Q: What does r2SCAN meta-GGA give for MnNiP (space group Pnma, #62)?
A: The unit cell volume (Z = 4) is 142.9 Å³.

Task: estimate the r2SCAN meta-GGA result for zinc-blende gallium(III) antimonide (space group F-43m, #216).
Answer: unit-cell volume (8 atoms) 230.0 Å³

Task: estimate the r2SCAN meta-GGA result for Zr2Co3Si (space group R-3m, #166).
Answer: volume of the unit cell (hexagonal axes, 18 atoms) 245.2 Å³ and volume per atom 13.62 Å³

Task: estimate the r²SCAN+U result for Cs2MnNpO6 (space group I4/mmm, #139).
Answer: volume of the conventional unit cell 349.6 Å³ and number of formula units Z 2

Q: What does r2SCAN meta-GGA give for Ta4AuC2As (space group P-6m2, #187)?
A: The volume of the conventional unit cell (Z = 1) is 115.9 Å³ and the volume per atom is 14.49 Å³.

Q: What does r2SCAN meta-GGA give for SrRhPdSnSb (space group P4/nmm, #129)?
A: The unit-cell volume is 226.7 Å³, the number of atoms in the cell is 10 and the volume per atom is 22.67 Å³.

Q: What does DFT (PBEsol) give for Nb5Ta4Co (space group P4/mmm)?
A: The cell volume V (Z = 1) is 168.1 Å³.

Q: What does r2SCAN meta-GGA give for NaLi4H5 (space group I4/m, #87)?
A: The cell volume is 185.8 Å³ and the number of formula units Z is 2.

Task: estimate the PBE0 result for MgAl28O42 (space group P3).
Answer: unit-cell volume 622.7 Å³ and number of atoms in the cell 71

Task: estimate the rev-vdW-DF2 result for paralaurionite (lead chloride hydroxide).
Answer: volume of the conventional unit cell (Z = 4) 282.9 Å³

Task: estimate the r2SCAN meta-GGA result for Mg2Pt (space group C2/c, #15).
Answer: volume of the conventional unit cell (Z = 4) 201.1 Å³

Q: What does r2SCAN meta-GGA give for lutetium orthoaluminate (space group P6_3/mmc, #194)?
A: The unit cell volume is 112.9 Å³, the number of atoms in the cell is 10 and the volume per atom is 11.29 Å³.

Task: estimate the rev-vdW-DF2 result for ordered Sn0.5Ge1.5O3 (space group R3, #146).
Answer: unit cell volume (hexagonal axes) 440.0 Å³ and number of atoms in the cell 30

Q: What does r²SCAN+rVV10 give for ScGaO3 (space group P6_3cm, #185)?
A: The cell volume V is 323.7 Å³ and the number of formula units Z is 6.

Task: estimate the r²SCAN+rVV10 result for ScZrFeCo (space group P4mm, #99).
Answer: cell volume 60.98 Å³ and number of atoms in the cell 4

Task: estimate the DFT (PBEsol) result for Mn2IrRh2PtAlGa (space group I2_12_12_1, #24).
Answer: cell volume V (Z = 4) 435.5 Å³